* GaLiCs2F6 (space group #164): derived from r²SCAN and from the RPA on formation and cohesion (on r²SCAN's orbitals) excess of the RPA's formation energy over the functional's 0.04 eV per atom